compound	space group	case	method	result
LaFeCo3B	P6/mmm	-	r²SCAN with spin–orbit coupling	orbital magnetic moment of iron with spins along c 0.031 Bohr magnetons; orbital magnetic moment of cobalt with spins along c 0.050 Bohr magnetons; orbital moment of Co for a-axis magnetisation 0.048 Bohr magnetons
TmTaO4	P2/c	at 600 K	DFT-r2SCAN	phonon thermal conductivity along the a axis 3.7 W m⁻¹ K⁻¹; b-direction phonon thermal conductivity kph 2.3 W m⁻¹ K⁻¹; c-axis lattice thermal conductivity 3.6 W m⁻¹ K⁻¹